First-principles data

Np₂LaNa₃Te₆ (C2/m) | r2SCAN+rVV10 | valence-band effective DOS at room temperature: 1e+19 cm⁻³ | valence-band separation E_v1 − E_v2 within the VBM spin channel: 0.13 eV | energy offset to the valence-band maximum of the other spin channel: 0.95 eV
IrRaF₆ (R-3) | r²SCAN | valence-band effective DOS at room temperature: 1.8e+21 cm⁻³ | valence-band separation E_v1 − E_v2 within the VBM spin channel: 0.00 eV | energy offset to the valence-band maximum of the other spin channel: 0.26 eV
CrK₃Br₆ (P2₁/c) | r2SCAN+U+rVV10 | valence-band effective DOS at room temperature: 1.2e+21 cm⁻³ | valence-band separation E_v1 − E_v2 within the VBM spin channel: 0.00 eV | energy offset to the valence-band maximum of the other spin channel: 0.00 eV
LiTlMoF6 (C2) | r2SCAN+U | valence-band effective DOS at room temperature: 6.4e+20 cm⁻³ | valence-band separation E_v1 − E_v2 within the VBM spin channel: 0.07 eV | energy offset to the valence-band maximum of the other spin channel: 1.29 eV